First-principles data

At the r²SCAN level, GaSc8S4 [#87] shows an electron occupation of the 3d subshell per scandium atom of 1.9, an occupied Sc 3d band center relative to the Fermi level of -1.95 eV, an electron occupation of the 4s subshell per gallium atom of 1.3, an occupied Ga 4s band center relative to the Fermi level of -6.23 eV, an electron occupation of the 4p subshell per gallium atom of 2.7 and an occupied Ga 4p band center relative to the Fermi level of -1.89 eV.
According to r2SCAN+rVV10, GeTaS3 [#62] has a Ge-site Vzz of -7.31 ×10²¹ V/m², an asymmetry parameter of the electric field gradient at Ge of 0.65, a magnitude of e²qQ/h at the Ge site of 34.7 MHz, a highest NQR transition frequency for Ge of 5.57 MHz, a Ta-site Vzz of -10.6 ×10²¹ V/m² and an asymmetry parameter of the electric field gradient at Ta of 0.82.
At the r2SCAN+U level, V2OF4 [#15] shows a phonon contribution to the Helmholtz free energy (T = 50 K) of 59 meV atom⁻¹, a phonon contribution to the Helmholtz free energy (T = 100 K) of 58 meV atom⁻¹, a phonon contribution to the Helmholtz free energy (T = 200 K) of 49 meV atom⁻¹, a phonon contribution to the Helmholtz free energy (T = 298 K) of 32 meV atom⁻¹, a phonon contribution to the Helmholtz free energy (T = 600 K) of -56 meV atom⁻¹ and a phonon contribution to the Helmholtz free energy (T = 1000 K) of -231 meV atom⁻¹.
According to r²SCAN, BeMgSe2 [#122] (at 300 K) has an a-axis lattice thermal conductivity of 20 W m-1 K-1, a lattice contribution to the b-axis thermal conductivity of 20 W m-1 K-1 and a κL,c of 17 W m-1 K-1.